Calculated properties

| crystal | symmetry | theory | CIE 1976 lightness | CIE a* | CIELAB yellow-blue coordinate b* | CIELAB chroma C* |
|---|---|---|---|---|---|---|
| yttrium nickel oxide YNiO$_3$ | R$\bar{3}$c | r²SCAN+U | 49 | -1 | 11 | 11 |
| BaMg$_3$Ga$_2$ intermetallic | C2/m | DFT (r2SCAN) | 80 | 2 | -3 | 3 |
| Sr2Rh5Si4 | Fmmm | DFT (r2SCAN) | 76 | -3 | 8 | 8 |
| Mo2RhB2 | Immm | DFT (r2SCAN) | 82 | -1 | 3 | 4 |
| lanthanum nickel palladium antimonide La$_2$NiPd$_3$Sb$_4$ | P$\bar{4}$m2 | DFT (r2SCAN) | 75 | 0.00 | 4 | 4 |
| K3Ag2CdCl9 | P-3m1 | r²SCAN+rVV10 | 23 | 33 | 17 | 37 |
| gold germanide Au$_3$Ge$_4$ | C2/m | DFT (r2SCAN) | 87 | 0.00 | 2 | 2 |
| SmAuAl intermetallic | Pnma | DFT (r2SCAN) | 77 | 2 | 9 | 9 |